Pu₃Br₇Cl (P3m1) was studied in r2SCAN+rVV10, where its mean energy of the filled chlorine 3p states measured from the Fermi level equals -5.75 eV.
Pb₃O₄ (Pbam) (uniaxially strained by +4.5% along [010]) was studied in DFT-LDA, where its strain-induced change in total energy equals 9.148 meV atom⁻¹ and its applied uniaxial stress (σ > 0 for tension) equals 3.911 GPa.
Within r2SCAN shifted to the HSE06 gap, La₂Si₃O₉ (C2/m) is found to have a n at 589 nm along the indicatrix axis 43° from the crystallographic c axis of 1.84, a refractive index for 589 nm light polarised parallel to the b-axis of 1.88 and a refractive index at 589 nm in a direction 22° from the a axis of 1.90.
Within DFT (r2SCAN), V₂FePd₈ (C2/m) is found to have a dNN(V–Pd) of 2.65 Å and a dNN(Fe–Pd) of 2.67 Å.
HoAlO₃ perovskite was studied in G₀W₀@r2SCAN (remark: 4f levels left out), where its ΔEg (direct minus fundamental, G0W0 from r²SCAN) equals 0.04 eV.
MnPd₆In (P4/mmm) was studied in SevenNet-0 (machine-learned potential), where its lowest zone-centre optic mode frequency (negative when imaginary) equals 79.19 cm^-1.
TiN(100)/tetragonal PbTiO₃(210) was studied in r2SCAN+rVV10, where its shortest interatomic distance across the interface equals 2.00 Å and its dipole-induced potential shift at the interface equals -0.622 eV.
Within DFT (r2SCAN), Ca₂Rh₃Cu (R-3m) is found to have a DOS at EF of 0.65 per eV per atom.
Within r2SCAN+rVV10, C₁₇H₁₂MnNO₄ (P-1) is found to have a conduction-band density-of-states effective mass of 13 mₑ, a 300 K effective density of conduction-band states NC of 1.2e+21 cm⁻³, an energy separation to the next conduction band of 0.00 eV, a mh of 38 mₑ, an effective hole mass for density of states calculations of 13 mₑ and an effective density of states in the valence band at 300 K of 1.2e+21 cm⁻³.
Cs₅RbPtTe₂ (011) (Pnma) was studied in r2SCAN+rVV10 (remark: perhaps lowered by a distortion), where its E_surf equals 0.3 J/m^2.
Within DFT (r2SCAN), the (011) surface of Al₂(B₃O₇)(OH) (Pnma) (Al-terminated, with H beneath) is found to have an E_surf of 1.1 J/m^2.
Cr₄Mn₂Zn₃C₃ (C2/c) was studied in DFT (r2SCAN), where its calculated band gap equals 0.0 eV.
ZnScGaO₄ (R3m) was studied in DFT (r2SCAN), where its frequency of the most intense Raman mode equals 407 cm^-1, its percentage of the total Raman spectral area in the strongest line equals 62, its Raman efficiency of the strongest peak equals 66 ×10⁻⁹ per cm per sr, its total Raman scattering efficiency equals 110 ×10⁻⁹ per cm per sr and its directionally averaged high-frequency permittivity equals 4.04.
BaTiRuO₆ (P312) was studied in hybrid DFT (HSE06), where its calculated direct gap Eg^dir equals 1.61 eV.
Within r2SCAN+rVV10, PbSe(110)/ZrSiO₄(100) is found to have a work of separation of 0.90 J/m^2, a shortest interatomic distance across the interface of 2.34 Å and a dipole-induced potential shift at the interface of -0.56 eV.
Ti₃TaC₂ (R-3m) was studied in DFT (PBEsol), where its C33 equals 281.4 GPa, its C44 equals 25.25 GPa, its polycrystalline Poisson's ratio ν (Hill average) equals 0.360, its longitudinal acoustic velocity (polycrystalline average) equals 5.720 km s⁻¹, its polycrystalline transverse sound velocity equals 2.671 km s⁻¹ and its θD^el equals 380.3 K.
Y₂CrRuO₇ (Imma) was studied in r2SCAN+U, where its Fermi-level DOS projected onto Y 4d orbitals (per eV per Y atom) equals 0.020, its Fermi-level DOS projected onto Cr 3d orbitals (per eV per Cr atom) equals 0.51, its Fermi-level DOS projected onto Ru 4d orbitals (per eV per Ru atom) equals 0.67 and its Fermi-level DOS projected onto O 2p orbitals (per eV per O atom) equals 0.076.
Within DFT (r2SCAN), LaYIr2Al (Imm2) is found to have a La 5d electron count per atom (filled states) of 2.3, a mean energy of the filled lanthanum 5d states measured from the Fermi level of -2.82 eV, a La 4f electron count per atom (filled states) of 0.2, a mean energy of the filled lanthanum 4f states measured from the Fermi level of -2.11 eV, an Y 4d electron count per atom (filled states) of 1.9 and a mean energy of the filled yttrium 4d states measured from the Fermi level of -2.70 eV.
PtAu₂Sn₃ (R-3c) was studied in DFT (r2SCAN), where its absorption cross section per unit volume of a small sphere in water from 400 to 700 nm equals 14 μm²/μm³ and its absorption cross section per unit volume of a small sphere in water from 700 to 1350 nm equals 3.7 μm²/μm³.
Within DFT (r2SCAN), V₅PdPt₄ (P4/mmm) is found to have a bare plasma frequency ωpl of 4.07 eV, a root mean square (RMS) electron velocity on the Fermi surface of 3.64 ×10⁵ m/s, a figure of merit ρ0λ of 11.6 ×10⁻¹⁶ Ω m², a lowest free-carrier plasma energy of 3.86 eV, an ωp,max of 4.17 eV and an electrical resistivity times electron mean free path (ρ·λ) for transport along the best axis of 10.7 ×10⁻¹⁶ Ω m².
LaInBi₂ (P4/mmm) was studied in r2SCAN+rVV10, where its mean Bader effective charge QB of La equals 1.41 e, its mean Bader effective charge QB of In equals -0.10 e and its mean Bader effective charge QB of Bi equals -0.65 e.
K₂SeI₂Br₄ (I4/m) was studied in hybrid DFT (HSE06), where its calculated band gap equals 2.2 eV.
Within DFT (r2SCAN), Y3ZnIn3 (C2/m) is found to have a Fermi-level DOS projected onto Y 4d orbitals (per eV per Y atom) of 0.77, a Fermi-level DOS projected onto Zn 3d orbitals (per eV per Zn atom) of 0.011, a Fermi-level DOS projected onto In 5s orbitals (per eV per In atom) of 0.014 and a Fermi-level DOS projected onto In 5p orbitals (per eV per In atom) of 0.24.
Within r2SCAN with HSE06 band edges, a missing N atom (v_N) in GaAl₂N₃ (Cc) (4a site at (0.37, 0.41, 0.12)) is found to have a trap level Et − Ev (0/−) of 4.07 eV and a trap depth Ec − Et (0/−) of 0.49 eV.